B vacancy in YWB4 in Pbam (site 4h at 0.21 0.81 0.5, in the growth that favours it most) was studied in r²SCAN with HSE06 band edges (remark: further charges may be stable), where its formation energy at the VBM for charge state +1 equals 2.03 eV and its formation energy at the VBM for charge state 0 equals 2.21 eV.
TaZn₈ in I4/mmm was studied in DFT-r2SCAN, where its ε2 at 3 eV excluding the intraband (Drude) term equals 26 and its ε2 at 5 eV excluding the intraband (Drude) term equals 7.5.
A neutral Mo-on-Zr antisite in Zr2MoRh in Fm-3m (32-atom cell) was studied in DFT (LDA) (remark: doubtful), where its electronic density of states near the Fermi level (within about 0.4 eV) equals 0.734 states/eV per atom.
Ba₂CoCr₂F₁₄Mg in C2/c was studied in r²SCAN+U, where its B0 equals 72 GPa.
Br₄EuLa in C2/c was studied in r²SCAN+rVV10, where its on-site magnetic moment m_Eu equals 6.92 Bohr magnetons.
Within r²SCAN+U, O₈SrTi₄ in C2/m is found to have a B0 of 89 GPa.
FFeO in I4₁/a was studied in r²SCAN+U, where its F-site Vzz equals -8.13 ×10²¹ V/m² and its fluorine electric field gradient (EFG) asymmetry parameter equals 0.30.
NbNiSi in P6̄2m was studied in DFT-PBEsol, where its lowest optical phonon frequency at Γ (imaginary shown as negative) equals 150.1 cm⁻¹, its ρab (phonon-limited, 300 K) equals 186.9 μΩ·cm, its 300 K lattice-scattering resistivity along c equals 65.77 μΩ·cm, its electron-phonon coupling constant λ equals 0.567 and its electronic mean free path at T = 300 K equals 2.062 nm.
Within DFT-r2SCAN, Mg6ZrSn in Amm2 is found to have a mean Bader effective charge QB of Mg of 0.92 e, a mean Bader effective charge QB of Zr of -2.16 e and a mean Bader effective charge QB of Sn of -2.71 e.
Within DFT-r2SCAN, Ag₇Mg₂Sr₃ in R3̄m is found to have a Bader volume averaged over Sr sites of 21.0 Å³, a Bader volume averaged over Mg sites of 8.4 Å³ and a Bader volume averaged over Ag sites of 28.7 Å³.
Within rVV10, a neutral Xe interstitial in Ru2Cl5I in Amm2 (32-atom cell) is found to have an electronic density of states near the Fermi level (within about 0.4 eV) of 0.679 states/eV per atom.
Within DFT-r2SCAN, CuPtS₃Sb in P2₁2₁2₁ is found to have a volume of 19.7 Å^3/atom.